Computed values

| Compound | Space group | Functional | Result |
|---|---|---|---|
| tetragonal Ti5VFe4 | P4/mmm | r2SCAN | plasma frequency 2.79 eV; √⟨v_F²⟩ 2.88 ×10⁵ m/s; ρ·λ 22.0 ×10⁻¹⁶ Ω m²; lowest Drude plasma frequency 2.05 eV; largest principal plasma frequency 3.09 eV; ρ × λ (best axis) 17.4 ×10⁻¹⁶ Ω m² |
| tetragonal SrMg8Ga4 | I4/mmm | r2SCAN | plasma frequency 5.57 eV; √⟨v_F²⟩ 8.50 ×10⁵ m/s; ρ·λ 14.8 ×10⁻¹⁶ Ω m²; lowest Drude plasma frequency 4.45 eV; largest principal plasma frequency 7.32 eV; ρ × λ (best axis) 9.83 ×10⁻¹⁶ Ω m² |
| Ba7Al(BO3)6 | R-3 | r2SCAN | plasma frequency 0.42 eV; √⟨v_F²⟩ 0.53 ×10⁵ m/s; ρ·λ 164 ×10⁻¹⁶ Ω m²; lowest Drude plasma frequency 0.41 eV; largest principal plasma frequency 0.44 eV; ρ × λ (best axis) 150 ×10⁻¹⁶ Ω m² |
| TiTaV4 | F-43m | r2SCAN | plasma frequency 3.46 eV; √⟨v_F²⟩ 1.93 ×10⁵ m/s; ρ·λ 9.50 ×10⁻¹⁶ Ω m²; current spin polarization 10 % |
| orthorhombic TiRuO4 | Cmmm | r2SCAN | plasma frequency 0.53 eV; √⟨v_F²⟩ 1.21 ×10⁵ m/s; ρ·λ 232 ×10⁻¹⁶ Ω m²; lowest Drude plasma frequency 0.37 eV; largest principal plasma frequency 0.61 eV; ρ × λ (best axis) 173 ×10⁻¹⁶ Ω m² |
| hexagonal Zr6ZnSn2 | P-62m | r2SCAN | plasma frequency 2.88 eV; √⟨v_F²⟩ 2.73 ×10⁵ m/s; ρ·λ 17.2 ×10⁻¹⁶ Ω m²; lowest Drude plasma frequency 1.95 eV; largest principal plasma frequency 4.15 eV; ρ × λ (best axis) 8.32 ×10⁻¹⁶ Ω m² |
| tetragonal U2Ni3CuSi4 | P-4m2 | r2SCAN | plasma frequency 2.05 eV; √⟨v_F²⟩ 1.99 ×10⁵ m/s; ρ·λ 25.9 ×10⁻¹⁶ Ω m²; lowest Drude plasma frequency 1.39 eV; largest principal plasma frequency 2.31 eV; ρ × λ (best axis) 22.0 ×10⁻¹⁶ Ω m² |
| rhombohedral CsCuRu2O8 | R-3 | r²SCAN+U | plasma frequency 0.68 eV; √⟨v_F²⟩ 1.01 ×10⁵ m/s; ρ·λ 124 ×10⁻¹⁶ Ω m²; lowest Drude plasma frequency 0.33 eV; largest principal plasma frequency 0.80 eV; ρ × λ (best axis) 94.6 ×10⁻¹⁶ Ω m² |
| tetragonal YMnRhGe2 | I-4m2 | r2SCAN | plasma frequency 2.36 eV; √⟨v_F²⟩ 3.26 ×10⁵ m/s; ρ·λ 31.0 ×10⁻¹⁶ Ω m²; lowest Drude plasma frequency 2.27 eV; largest principal plasma frequency 2.55 eV; ρ × λ (best axis) 25.6 ×10⁻¹⁶ Ω m² |
| rhombohedral BaZrBi2 | R-3m | r²SCAN+rVV10 | plasma frequency 2.19 eV; √⟨v_F²⟩ 5.61 ×10⁵ m/s; ρ·λ 59.0 ×10⁻¹⁶ Ω m²; lowest Drude plasma frequency 1.89 eV; largest principal plasma frequency 2.33 eV; ρ × λ (best axis) 52.7 ×10⁻¹⁶ Ω m² |
| tetragonal Ba2GaBi5 | I4mm | r²SCAN+rVV10 | plasma frequency 3.48 eV; √⟨v_F²⟩ 5.83 ×10⁵ m/s; ρ·λ 27.6 ×10⁻¹⁶ Ω m²; lowest Drude plasma frequency 1.03 eV; largest principal plasma frequency 4.19 eV; ρ × λ (best axis) 19.3 ×10⁻¹⁶ Ω m² |
| orthorhombic Ba4ZnAl3 | Pmm2 | r2SCAN | plasma frequency 2.38 eV; √⟨v_F²⟩ 3.30 ×10⁵ m/s; ρ·λ 30.4 ×10⁻¹⁶ Ω m²; lowest Drude plasma frequency 1.44 eV; largest principal plasma frequency 3.41 eV; ρ × λ (best axis) 15.9 ×10⁻¹⁶ Ω m² |
| orthorhombic Zr2Cu5Al | Pbam | r2SCAN | plasma frequency 3.50 eV; √⟨v_F²⟩ 3.61 ×10⁵ m/s; ρ·λ 16.2 ×10⁻¹⁶ Ω m²; lowest Drude plasma frequency 2.77 eV; largest principal plasma frequency 4.17 eV; ρ × λ (best axis) 12.5 ×10⁻¹⁶ Ω m² |
| SrMn2B6 | Immm | r2SCAN | plasma frequency 3.00 eV; √⟨v_F²⟩ 4.21 ×10⁵ m/s; ρ·λ 23.9 ×10⁻¹⁶ Ω m²; lowest Drude plasma frequency 2.44 eV; largest principal plasma frequency 3.87 eV; ρ × λ (best axis) 14.9 ×10⁻¹⁶ Ω m² |
| monoclinic Bi2Sb3 | Cm | r²SCAN+rVV10 | plasma frequency 0.78 eV; √⟨v_F²⟩ 4.51 ×10⁵ m/s; ρ·λ 388 ×10⁻¹⁶ Ω m²; lowest Drude plasma frequency 0.70 eV; largest principal plasma frequency 0.91 eV; ρ × λ (best axis) 286 ×10⁻¹⁶ Ω m² |
| CaPt7Sb2P2 | I4/mmm | r2SCAN | plasma frequency 3.99 eV; √⟨v_F²⟩ 4.98 ×10⁵ m/s; ρ·λ 18.1 ×10⁻¹⁶ Ω m²; lowest Drude plasma frequency 3.40 eV; largest principal plasma frequency 4.25 eV; ρ × λ (best axis) 15.9 ×10⁻¹⁶ Ω m² |